First-principles data

formula, symmetry, case, functional, remark, result, experimental value
scandium cobalt silicide (Sc3Co2Si7), Cmmm, -, DFT-r2SCAN, -, avg. Bader charge (Sc) 1.54 e; avg. Bader charge (Co) -1.45 e; avg. Bader charge (Si) -0.24 e, -
rubidium cobalt platinum selenide (Rb2CoPt2Se4), C2/m, -, r2SCAN+rVV10, -, Se 4p electron count per atom (filled states) 4.6; centre of gravity of the occupied Se 4p states with respect to the top of the valence band -3.69 eV, -
Hf2Zr2C3, C2/m, -, DFT-r2SCAN, -, zz component of the Hf electric-field-gradient tensor in its principal axis system 18.5 ×10²¹ V/m²; hafnium electric field gradient (EFG) asymmetry parameter 0.06; magnitude of the Hf quadrupole coupling constant 1510 MHz; maximum hafnium nuclear quadrupole resonance (NQR) frequency 323 MHz; zz component of the Zr electric-field-gradient tensor in its principal axis system -8.17 ×10²¹ V/m²; zirconium electric field gradient (EFG) asymmetry parameter 0.36, -
ClOYb, R-3m, -, r2SCAN+rVV10, -, distance to the convex hull 0.0 meV atom⁻¹; cohesive energy (E_coh) 5.28 eV atom⁻¹; theoretical density 6.81 g/cm^3; formation energy with SOC -3.187 eV atom⁻¹, "formation enthalpy -962 kJ/mol, or -3.32 eV/atom (298 K)"
NaLi6V8B18F2, P3m1, -, DFT-r2SCAN, -, theoretical density 3.49 g/cm^3; N(EF) 0.325 per eV per atom, -
Ce2Ni3Si5, Ibam, -, DFT-r2SCAN, -, volume scaling exponent of the magnetic moment 1.99; B 127 GPa, -
HgCo(CO3)2, R-3, -, r2SCAN+U, -, electron DOS effective mass 1.2 m_e; NC (300 K) 3.5e+19 cm⁻³; gap to the next-higher conduction band in the same spin channel 0.94 eV; hole mass 2.0 m_e; mdh* 3.9 m_e; effective valence band density of states (300 K) 1.9e+20 cm⁻³, -
Se2SrTe, Pm, electrons, HSE06 with spin–orbit coupling, -, (PF/τ)_max (300 K) 4.7 ×10¹⁰ W/(m K² s); (PF/τ)_max (600 K) 16 ×10¹⁰ W/(m K² s); (PF/τ)_max (900 K) 32 ×10¹⁰ W/(m K² s), -
palladium gold selenide (Pd7AuSe2), I4/mmm, -, DFT-r2SCAN, -, theoretical fundamental gap including spin–orbit effects 0.00 eV, -
C2DyKO6, C2/c, -, DFT-r2SCAN, -, electron polaron coupling constant α 4.82; electron-polaron binding energy Eb 263 meV; electron polaron mass 4.8 m_e; Fröhlich α (holes) 8.38; average ħω_LO 52 meV, -
Ga2O7Si2, P21/c, -, DFT-r2SCAN, -, "BTE-calculated LTC along the a axis at room temperature using r2SCAN 10.73 W m-1 K-1; b-axis lattice thermal conductivity at room temperature from the Boltzmann transport equation with r2SCAN 10.48 W m-1 K-1; phonon thermal conductivity along the c axis at room temperature from r2SCAN Boltzmann transport calculations 8.99 W m-1 K-1; mean free path above which phonons carry half of the heat at room temperature (Boltzmann transport, r²SCAN) 77.7 nm; isotopically pure average lattice thermal conductivity at room temperature (r2SCAN, BTE) 10.28 W m-1 K-1; Γ_4ph/Γ_total of heat-carrying phonons at room temperature (r2SCAN, BTE) 6.0 %", -
intermetallic V5WAl2, Pbam, -, DFT-r2SCAN, -, theoretical fundamental gap including spin–orbit effects 0.00 eV, -
CN7Ti8, Fm-3m, -, DFT-r2SCAN, -, λep 0.63; partial λ of the lowest three phonon branches relative to λ_tot 13 %; superconducting transition temperature 7.4 K; superconducting Tc from anisotropic theory 7.8 K; McMillan Tc 8.2 K; Tc (Allen-Dynes) 8.4 K, -
natisite-type GeNa2O5Ti, -, electrons, HSE06 with spin–orbit coupling, -, (PF/τ)_max (300 K) 14 ×10¹⁰ W/(m K² s); (PF/τ)_max (600 K) 19 ×10¹⁰ W/(m K² s); (PF/τ)_max (900 K) 19 ×10¹⁰ W/(m K² s), -
c-Zr3N4, I-43d, -, r2SCAN+rVV10, -, formation enthalpy -1.84 eV atom⁻¹, -
AgAsCu2Te4, I-42m, -, r2SCAN+rVV10, -, shear modulus G 19 GPa; E 51 GPa, -
orthorhombic PtSi(011) on top of rhombohedral CaPtF6(01-12), -, -, r2SCAN+rVV10, -, smallest cross-interface atomic separation 1.58 Å; interfacial dipole shift -1.27 eV, -
BaNi12B6, R-3m, -, DFT-r2SCAN, -, Ba-5d N(EF) per eV per Ba atom 0.23; Ni-3d N(EF) per eV per Ni atom 0.50; B-2p N(EF) per eV per B atom 0.30, -
melt-quenched amorphous 80TeO2–10Li2O–10Nb2O5 (mol%), -, -, r2SCAN+rVV10, a learned potential made the glass, mass per unit volume 5.05 g/cm^3, -
CsTl4Sb2, R-3m, -, r2SCAN+rVV10, -, theoretical density 7.85 g/cm^3; energy relative to the most stable decomposition products 79 meV atom⁻¹; cohesive energy (E_coh) 2.38 eV atom⁻¹; N(EF) 0.47 per eV per atom, -
amorphous SiO2, -, "Pb on Si's site, mean over sites", DFT-HSE06, this method missed its lab check; a learned potential made the glass; HSE06 spreads holes too much in silica, "vertical trap level above the valence band edge for q = +1 → 0 2.18 eV; vertical defect level below Ec, charge state +1 to 0 5.31 eV; vertical trap level above the valence band edge for q = 0 → -1 5.85 eV; vertical defect level below Ec, charge state 0 to -1 1.64 eV; vertical trap level above the valence band edge for q = -1 → 0 2.58 eV; vertical defect level below Ec, charge state -1 to 0 4.92 eV", -
SrLa2W2ReN9, P3c1, -, "r2SCAN, at 300 K with vibrations", -, V(300 K) from r2SCAN with phonon contributions 13.02 Å3/atom, -
zirconium molybdenum nitride (ZrMoN), P4/nmm, at 4 gigapascals, DFT-PBEsol, -, DOS within ~0.2 eV of EF 0.418 states/eV per atom, -
ordered In0.5Ga0.5As0.5P0.5, P-4m2, -1.5% uniaxial strain parallel to [001], HISS, -, theoretical min. direct gap 1.722 eV; E(ε) − E(0) 1.401 meV atom⁻¹; σ_uniaxial (tensile > 0) -1.242 GPa, -
intermetallic NbCoNiAl, F-43m, -, DFT-r2SCAN, -, softest optical mode frequency at q = 0 (negative if unstable) 178.3 cm-1, -
molybdenum nitride (MoN), P63/mmc, +0.8% uniaxial strain parallel to [1-100], DFT-PBEsol, -, DOS within ~0.2 eV of EF 0.382 states/eV per atom; E(ε) − E(0) 1.055 meV atom⁻¹; σ_uniaxial (tensile > 0) 4.277 GPa, -
intermetallic SrLaCu2Al12, I4/mmm, -, DFT-r2SCAN, -, DOS within ~0.4 eV of EF 0.268 states/eV per atom, -
C15H12ClN5O, P21, -, r2SCAN+rVV10, -, mean atomic volume 10.0 Å3/atom, -
intermetallic CaCu5Al2, Immm, -, DFT-r2SCAN, -, avg. Bader charge (Ca) 1.38 e; avg. Bader charge (Cu) -0.77 e; avg. Bader charge (Al) 1.25 e, -
orthorhombic ScGe(001) on top of cubic RbI(100), -, -, r2SCAN+rVV10, -, smallest cross-interface atomic separation 3.07 Å; interfacial dipole shift 1.46 eV, -
platinum zinc antimonide (Pt9Zn2Sb), P4/mmm, -, DFT-r2SCAN, -, elastic stiffness constant C11 310 GPa; elastic stiffness constant C12 191 GPa; elastic stiffness constant C13 186 GPa; elastic stiffness constant C33 300 GPa; elastic stiffness constant C44 78.4 GPa; elastic stiffness constant C66 95.9 GPa, -
Ag3KSeTe, P-1, -, r2SCAN+rVV10, -, theoretical density 6.17 g/cm^3; energy relative to the most stable decomposition products 23 meV atom⁻¹; cohesive energy (E_coh) 3.05 eV atom⁻¹, -